Calculated properties

Calculations on Rb2CN2 (C2/m, no. 12) with r2SCAN yield a volume of the unit cell of 206.8 Å³ and a number of atoms in the cell of 10.

Calculations on Cs4Pd3Pt2 (P63/mmc) with r2SCAN yield a volume of the conventional unit cell (18 atoms) of 601.9 Å³ and a volume per atom of 33.44 Å³.

Calculations on Hf2Zr3Se10 (I4/mmm, no. 139) with PBE yield a cell volume V of 712.9 Å³ and a number of atoms in the cell of 30.

Calculations on Cu4MgNiGa2S8 (I-4m2, no. 119) with r2SCAN yield a cell volume V (Z = 2) of 592.6 Å³.

With HSE06, we obtain for W3Pt2Ni (P4/mmm, no. 123) a unit-cell volume of 86.43 Å³ and a number of formula units Z of 1.

Calculations on Ca2Cl3Br (P-6m2) with PET-OMAD-S (machine-learned potential) yield a conventional cell volume (6 atoms) of 205.3 Å³.

Calculations on TlAgCdS2 (P2/c, no. 13) with PET-MAD-S 1.6 (machine-learned potential) yield a volume of the unit cell of 262.4 Å³ and a number of atoms in the cell of 10.

With r2SCAN, we obtain for V2AlC (R3m, no. 160) a unit cell volume (hexagonal axes, 12 atoms) of 142.0 Å³.

Calculations on Ca2GeN2 (P4_2/mbc, no. 135) with r2SCAN yield a unit-cell volume (Z = 8) of 624.4 Å³.

Calculations on MgZnO2 (P4mm, no. 99) with rigid-ion Morse (force field) yield a cell volume (12 atoms) of 111.5 Å³ and a volume per atom of 9.290 Å³.

Calculations on Ca2Pt3As (R-3m) with r2SCAN yield a conventional cell volume (hexagonal axes, 18 atoms) of 334.8 Å³ and a volume per atom of 18.60 Å³.

With r2SCAN, we obtain for MgV2Rh3Sb3 (Cc, no. 9) a unit cell volume (Z = 4) of 670.7 Å³.

With PBEsol, we obtain for VCoNiSi3 (R3m, no. 160) a unit-cell volume (hexagonal axes) of 232.0 Å³, a number of formula units Z of 3 and a volume per atom of 12.89 Å³.

Calculations on defect chalcopyrite CdAl2Se4 (I-4, no. 82) with LDA yield a cell volume V of 343.3 Å³ and a number of formula units Z of 2.

With r2SCAN, we obtain for HfBe2 (P6/mmm, no. 191) a unit cell volume (3 atoms) of 39.18 Å³.

With r2SCAN, we obtain for GeSi29N40 (Pm, no. 6) a unit cell volume of 732.2 Å³ and a number of formula units Z of 1.